{"compound": "Bi4TeS5", "space_group": "P21/m", "method": "r²SCAN+rVV10", "formation energy [eV/atom]": -0.39}
{"compound": "Bi2CaMg2", "space_group": "P-3m1, No. 164", "method": "DFT-HSE06", "formation energy [eV/atom]": -0.68}
{"compound": "PtRhV", "space_group": "Cmcm, No. 63", "method": "DFT-r2SCAN", "formation energy [eV/atom]": -0.53}
{"compound": "Al4Au3Ca2Ge", "space_group": "P-4m2, No. 115", "method": "DFT-r2SCAN", "formation energy [eV/atom]": -0.61}
{"compound": "Ca2Ir2P", "space_group": "C2/c, No. 15", "method": "DFT-r2SCAN", "formation energy [eV/atom]": -0.85}
{"compound": "HfTi2GeO8", "space_group": "I-42m", "method": "DFT-r2SCAN", "formation energy [eV/atom]": -3.02}
{"compound": "Al3As3GaSb", "space_group": "P3m1, No. 156", "method": "DFT-PBEsol", "formation energy [eV/atom]": -0.29}
{"compound": "HfTaY2Zn12", "space_group": "P-6m2, No. 187", "method": "OFR2", "remark": "doubtful: it includes the strain energy of another functional's geometry", "formation energy [eV/atom]": -0.19}